[DFT-HSE06] β-Si3N4 (P63/m), O on N's site next to interstitial H (remark: the host may rearrange around O_N–H_i(-4); some electrons of O_N–H_i(-4) may be the host's own; O_N–H_i(-4) may not be converged): (2−/4−) defect level above the top of the valence band = 5.45 eV, (2−/4−) defect level below the bottom of the conduction band = 0.33 eV
[MACE-MPA-0+D3(BJ) (machine-learned potential)] MgHgTe2 (C2/c): formation energy per atom = -0.41 eV per atom
[r2SCAN+rVV10, with independent particles] SnBeLi2Te4 (I-4), gap: own, wavelength: 248, period: 100, width: 30, height: 150: refractive index n of the film at 248 nm = 2.65, 248 nm k value of the film = 1.77
[r2SCAN+rVV10] C2H7BaO8P (P21/c): average Bader volume per Ba atom = 23.3 Å³, average Bader volume per H atom = 2.5 Å³, average Bader volume per C atom = 6.6 Å³, average Bader volume per P atom = 3.6 Å³, average Bader volume per O atom = 16.6 Å³
[DFT-r2SCAN] PdLiO2 (P-1): me* = 2.50 mₑ
[DFT-r2SCAN] Ru3YbBa4O12 (Cm), calculated at 600 K: upper cut-off frequency enclosing 50% of the integrated spectral thermal conductivity κ(ω) for 100 nm grains = 55 1/cm, upper cut-off frequency enclosing 90% of the integrated spectral thermal conductivity κ(ω) for 100 nm grains = 203 1/cm
[DFT-r2SCAN] Ca2NaAtO6 (P21/c): E(VB) − E(VB−1) = 0.00 eV
[DFT-r2SCAN] MgB12C2 (Imma), calculated at 300 K: a-axis phonon thermal conductivity κph = 45 W/m·K, lattice contribution to the b-axis thermal conductivity = 25 W/m·K, phonon thermal conductivity parallel to c = 47 W/m·K
[DFT-r2SCAN] In6S7 (P21/m), calculated at 300 K: upper cut-off frequency enclosing 50% of the integrated spectral thermal conductivity κ(ω) for 100 nm grains = 46 1/cm, upper cut-off frequency enclosing 90% of the integrated spectral thermal conductivity κ(ω) for 100 nm grains = 191 1/cm
[r2SCAN+rVV10] In2CaAs2(10-11) slab (R-3m), outermost layer a half layer of Ca, subsurface As: γ_surf = 0.92 J m⁻²
[DFT-r2SCAN] PtGdF7 (P21/c): number of 5d electrons per gadolinium atom in filled states = 0.9, gadolinium 5d band centre (filled states only, valence band top at zero) = -3.91 eV, number of 4f electrons per gadolinium atom in filled states = 7.0, gadolinium 4f band centre (filled states only, valence band top at zero) = -2.27 eV, number of 5d electrons per platinum atom in filled states = 7.3, platinum 5d band centre (filled states only, valence band top at zero) = -3.19 eV
[r2SCAN+rVV10] glassy Se0.87Ge0.13 (remark: a learned potential made the glass): clamped-ion relative permittivity = 6.78, static dielectric constant = 8.36
[MACE-MPA-0 (machine-learned potential)] In3NiLa4 (Pmm2): lowest zone-center optical phonon frequency (negative if imaginary) = 26.62 1/cm
[DFT-r2SCAN] Nb2BiInO8 (I-4): formation energy per atom = -2.39 eV per atom
[r2SCAN shifted to the HSE06 gap with spin–orbit coupling] BiK2Cs4P (P-6m2): calculated absorption onset energy minus bandgap = 0.33 eV, energy at which direct absorption first reaches 10 per micrometre = 1.39 eV, α_direct at λ = 589 nm = 23 per μm, maximum theoretical PV efficiency for a 0.5-micrometer-thick absorber (direct absorption only) = 7.5 %
[r2SCAN+rVV10] glassy lanthanum zirconium oxynitride (Zr/(La+Zr) = 0.1, N/(N+O) = 0.39) (remark: a learned potential made the glass): ρ = 6.02 g/cm³